Task: estimate the r2SCAN+rVV10 result for tetragonal YSi2 (101)/RbHoS2 (10-11) (remark: this method failed a lab check: work of separation).
Answer: work of separation (WoS) 1.18 J m-2

Task: estimate the r2SCAN+rVV10 result for HfSi (110)/zinc-blende BN (110), lattice match 2 (remark: this method failed a lab check: work of separation).
Answer: work of separation (WoS) 1.40 J m-2

Task: estimate the r2SCAN+rVV10 result for Mg2V2O7 (001)/Cu2ZnGeS4 (110).
Answer: work of separation (WoS) 0.413 J m-2, closest atomic contact across the interface 1.98 Å and interface dipole barrier -0.548 eV

Q: What does r2SCAN+rVV10 give for LaCuOS (001)/Si (110), lattice match 4?
A: The work of separation (WoS) is 1.74 J m-2, the closest atomic contact across the interface is 2.21 Å and the interface dipole barrier is -0.781 eV.

Q: What does r2SCAN+rVV10 give for Ti2Se (010)/Ac (111)?
A: The work of separation (WoS) is 2.03 J m-2 and the closest atomic contact across the interface is 3.03 Å.

Task: estimate the r2SCAN+rVV10 result for BaZrO3 (100)/ThOSe (001).
Answer: work of separation (WoS) 0.614 J m-2, closest atomic contact across the interface 2.99 Å and interface dipole barrier 0.399 eV

Task: estimate the r2SCAN+rVV10 result for P-31m Ta2N(11-2-1) on P-6m2 NbN(10-10).
Answer: work of separation (WoS) 4.33 J m-2, closest atomic contact across the interface 2.01 Å and contact potential -1.32 eV

Q: What does r2SCAN+rVV10 give for rock-salt NbN (100)/MgF2 (100) (remark: this method failed a lab check: work of separation)?
A: The work of separation (WoS) is 1.06 J m-2.

Q: What does r2SCAN+rVV10 give for TiAl (110)/Zr3Te (100)?
A: The work of separation (WoS) is 2.54 J m-2, the closest atomic contact across the interface is 2.53 Å and the contact potential is 1.05 eV.

Q: What does r2SCAN+rVV10 give for LaCuOS (001)/Mg2Sn (110), lattice match 4?
A: The work of separation (WoS) is 1.19 J m-2, the closest atomic contact across the interface is 2.50 Å and the interface dipole barrier is -0.350 eV.

Task: estimate the r2SCAN+rVV10 result for BaZrO3 (100)/InF3 (11-20).
Answer: work of separation (WoS) 1.21 J m-2, closest atomic contact across the interface 2.03 Å and interface dipole barrier -1.73 eV

Q: What does r2SCAN+rVV10 give for ZrSi (010)/NiSi (001)?
A: The work of separation (WoS) is 2.80 J m-2, the closest atomic contact across the interface is 2.24 Å and the contact potential is -0.0158 eV.

Task: estimate the r2SCAN+rVV10 result for Nb (110)/Bi2Se3 (0001) (remark: this method failed a lab check: work of separation).
Answer: work of separation (WoS) 2.64 J m-2

Q: What does r2SCAN+rVV10 give for Pnma LaRhO3(110) on P42/mnm SnO2(101), fit 2?
A: The work of separation (WoS) is 1.86 J m-2, the closest atomic contact across the interface is 2.11 Å and the interface dipole barrier is -2.01 eV.

Task: estimate the r2SCAN+rVV10 result for BeTe (110)/MgAs4 (100).
Answer: work of separation (WoS) 0.57 J m-2, closest atomic contact across the interface 2.19 Å and interface dipole barrier 0.13 eV

Q: What does r2SCAN+rVV10 give for Nd (0001)/BaS (100) (remark: this method failed a lab check: work of separation)?
A: The work of separation (WoS) is 0.87 J m-2.